## Zr5Hg3 in P4/mmm, (001) surface
DFT-r2SCAN results
surface energy per unit area: 1.39 J m-2

## Rb2PdH6 in Fm-3m, No. 225, -1% isotropic strain within the (001) plane
LDA+SOC results
remark: doubtful
electron effective mass m*: 0.67 mₑ

## amorphous W70Al30
DFT-r2SCAN results
remark: a learned potential made the glass; some cells are partly ordered
harmonic specific heat at 100 K: 0.110 J/g·K
harmonic specific heat at 150 K: 0.139 J/g·K
harmonic specific heat at 200 K: 0.154 J/g·K
harmonic specific heat at 250 K: 0.163 J/g·K
harmonic specific heat at 300 K: 0.168 J/g·K
harmonic specific heat at 400 K: 0.174 J/g·K

## CaAgIn4 in Cmcm
DFT-r2SCAN results
DOS at the Fermi level: 0.29 per eV per atom

## NaTa3N5 in Cmcm, No. 63
HSE06 + SOC results
σcc/τ at zero doping and T = 300 K: 130 ×10¹⁸ per Ω m s
σcc/τ at zero doping and T = 600 K: 130 ×10¹⁸ per Ω m s
σcc/τ at zero doping and T = 900 K: 120 ×10¹⁸ per Ω m s

## KTbS2 in R-3m, No. 166, magnesium substituting for terbium (Mg(Tb)), at the allowed chemical potentials that minimize its formation energy
r2SCAN+rVV10 with HSE06 band edges results
formation energy (charge +1, Fermi level at VBM): 0.86 eV
formation energy (charge 0, Fermi level at VBM): 1.21 eV
formation energy (charge -1, Fermi level at VBM): 1.84 eV

## Y5RhS4 in I4/mmm, No. 139
DFT-r2SCAN results
remark: metallic, and in good metals electrons carry most of the heat
Pugh's ductility index (B/G): 1.88
vl: 5.49 km s⁻¹
transverse elastic wave velocity vt: 3.06 km s⁻¹
Debye-averaged speed of sound: 3.41 km s⁻¹
TD: 364 K
minimal lattice thermal conductivity (k_min): 0.83 W/(m K)

## Zr2Fe3Si in P63/mmc, double counting: fixed, bands: pbesol, kelvin: 600
PBEsol+DMFT at 600 K with a fixed double counting, paramagnetic results
PM-state E_gap (DMFT): 0.0 eV
mass renormalisation factor within DMFT: 2.51
Sommerfeld parameter γ per f.u. in dynamical mean-field theory (DMFT): 96.2 mJ/(mol K²)
largest long-lived local moment along one axis in paramagnetic DMFT: 1.05 μ_B
maximum instantaneous local moment along a single axis (DMFT): 2.03 μ_B

## Cd5Se2Te3 in I-4m2
DFT-HSE06 results
calculated lowest direct band-gap energy E_dir: 1.355 eV

## Ba3W2O9(01-12)/Cu2O(110) stack
r2SCAN+rVV10 with HSE06 band edges results
barrier height for holes going from Ba3W2O9 to Cu2O: -2.75 eV
barrier height for electrons going from Cu2O to Ba3W2O9: 0.220 eV

## Mg3MoO6 in R3, No. 146
DFT-r2SCAN results
C15: -5.4 GPa

## cubic Y2O3 in Ia-3, Al on Y's site next to F on O's site
DFT-HSE06 results
pairing energy ((Al(Y)-F(O))^{2+} from Al(Y)^{+} + F(O)^{+}, isolated defects minus complex): 0.30 eV
pairing energy ((Al(Y)-F(O))^{+} from Al(Y)^{0} + F(O)^{+}, isolated defects minus complex): 0.52 eV
pairing energy ((Al(Y)-F(O))^{0} from Al(Y)^{0} + F(O)^{0}, isolated defects minus complex): 0.61 eV
pairing energy ((Al(Y)-F(O))^{-} from Al(Y)^{0} + F(O)^{-}, isolated defects minus complex): 0.67 eV

## ordered Al0.8Ga0.2N in Immm, No. 71
r2SCAN+D3(BJ)-ATM results
calculated VBM–CBM gap: 3.87 eV

## a-Be2La2O5/GaN insulator-semiconductor interface
dielectric-dependent PBE0 results
remark: a learned potential made the glass
calculated dielectric film band gap (Eg): 5.898 eV

## ZrCu2Sn in P63/mmc, No. 194
DFT-r2SCAN results
mean atomic volume: 16.8 Å³/atom

## Hf2Ti4Al3C3 in C2/c, No. 15
DFT-r2SCAN results
average atomic basin volume of hafnium from Bader analysis: 14.7 Å³
average atomic basin volume of titanium from Bader analysis: 9.8 Å³
average atomic basin volume of aluminum from Bader analysis: 22.0 Å³
average atomic basin volume of carbon from Bader analysis: 13.1 Å³

## Al2PoTe2 in Imm2, No. 44
DFT-HSE06 results
calculated lowest direct band-gap energy E_dir: 1.352 eV
shear modulus (VRH average): 15.10 GPa
polycrystalline Young's modulus (Hill): 37.29 GPa
νH: 0.235
longitudinal wave speed cL in a polycrystal: 2.906 km s⁻¹
transverse sound velocity vt of the polycrystalline aggregate: 1.711 km s⁻¹

## Cd2ZnSeTe2 in Cmc21
sX-LDA results
calculated lowest direct band-gap energy E_dir: 1.398 eV

## MgHf2CoIr2Al2 in P-4m2, No. 115
DFT-r2SCAN results
absolute local spin moment on Co including SOC: 1.58 μ_B

## PtN2S2 in C2/m, No. 12, interstitial hydrogen (H(i))
DFT-HSE06 results
ε(+/0) − Ev: 1.60 eV
donor ionization energy (+/0): 1.06 eV
acceptor ionization energy (0/-): 2.08 eV
Ec − ε(0/-): 0.58 eV

## CuBe2B in Pnma, No. 62
DFT-r2SCAN results
formation energy: 0.00 eV per atom

## TlCdTeCl in P3m1, No. 156
r2SCAN shifted to the HSE06 gap + SOC results
n⊥c (λ = 589 nm): 2.98
refractive index for 589 nm light polarised parallel to the c-axis: 2.50

## BeHg4Se5 in I-4, No. 82, -1.6% isotropic strain within the (100) plane
B1WC results
calculated lowest direct band-gap energy E_dir: 0.490 eV

## BaSrCrO4(010) surface in P21/m, No. 11, t_film = 5.8 Å
r2SCAN+rVV10 results
remark: doubtful: it includes the strain energy of another functional's geometry
surface energy per unit area: 0.68 J m-2

## antiperovskite Ca3BiN
DFT-r2SCAN results
shear modulus μ: 51.8 GPa
Young's modulus (Y): 120 GPa
Poisson coefficient: 0.16
mass density: 4.89 g/cm3
bulk modulus under hydrostatic loading: 59.4 GPa
universal anisotropy index (5G_V/GR + KV/KR − 6): 0.01

## Sr2CuGaO3S in P4/nmm, F on S's site, in the growth that favours it most
r2SCAN with HSE06 band edges results
remark: further charges may be stable
formation energy (EF = Eg/2): 1.94 eV

## Rb2ZnAsH in P21/m, No. 11
r2SCAN+rVV10 results
energy above hull (E_hull): 27 meV per atom
crystal binding energy relative to isolated atoms: 2.20 eV per atom
mass density: 3.74 g/cm3

## Rb2SiAs2 in Ibam, No. 72
Boltzmann equation in r2SCAN results
coherence fraction κC/(κP + κC) at 300 K from r2SCAN BTE calculations: 7.96 %
κph anisotropy ratio (max/min, 300 K, r2SCAN-BTE): 3.70
smallest eigenvalue of the κL tensor at 300 K (r2SCAN-BTE): 0.67 W/(m K)
mean ratio of phonon line width to phonon frequency at 300 K (DFT-BTE, r2SCAN): 2.75 %
directionally averaged lattice thermal conductivity κL at 300 K from the r2SCAN phonon BTE: 1.32 W/(m K)
r2SCAN orientationally averaged lattice thermal conductivity κ_lat for 50 nm grains at 300 K: 0.9 W/(m K)

## Ca2Pd2Cu in C2/c
DFT-r2SCAN results
reflectivity (450 nm): 48 %
reflectivity (550 nm): 48 %
reflectivity (633 nm): 54 %
reflectivity (650 nm): 55 %

## CaNi3(P2O7)2 in P21/c, No. 14
r2SCAN+U results
Pugh's ductility index (B/G): 1.85
vl: 7.00 km s⁻¹
transverse elastic wave velocity vt: 3.92 km s⁻¹
Debye-averaged speed of sound: 4.37 km s⁻¹
TD: 585 K
minimal lattice thermal conductivity (k_min): 1.7 W/(m K)

## Sc4C3 in I-43d, No. 220
evGW0 from r2SCAN results
smallest direct gap from eigenvalue self-consistent GW0: 0.97 eV

## K2Mg(H2P2O7)2·2H2O in P-1, electrons
r2SCAN + SOC results
Seebeck coefficient at 900 K and a carrier concentration of 1e+18 cm⁻³: -554 uV/K
Seebeck coefficient at 900 K and a carrier concentration of 1e+19 cm⁻³: -357 uV/K
Seebeck coefficient at 900 K and a carrier concentration of 1e+20 cm⁻³: -172 uV/K